Simulation summary

compound	space group	case	theory	remark	result
BaZn3V2O8(OH)2	R-3m	substitutional manganese impurity at the zinc site	DFT-HSE06	By its imaginary polar vibration the perfect crystal would distort at 0 K, and these numbers are for the undistorted form	transition level above valence band (+2/+1) 1.35 eV; transition level below conduction band (+2/+1) 3.31 eV; transition level above valence band (+1/0) 2.42 eV; transition level below conduction band (+1/0) 2.24 eV; transition level above valence band (0/-1) 4.15 eV; transition level below conduction band (0/-1) 0.51 eV
α-BaCu2Se2	-	substitutional nickel impurity at the copper site, 4c site (0.08, 0.25, 0.46)	DD-RSH-CAM	-	transition level above valence band (+1/0) 0.89 eV; transition level below conduction band (+1/0) 1.21 eV
Y3Ga5O12	Ia-3d	Mg on Y's site	r2SCAN with HSE06 band edges	further charges may be stable	transition level above valence band (0/-1) 1.45 eV; transition level below conduction band (0/-1) 3.90 eV
Cu2CdSnSe2S2	C2	substitutional indium impurity at the cadmium site	DFT-HSE06	-	transition level above valence band (+1/0) 0.86 eV; transition level below conduction band (+1/0) 0.00 eV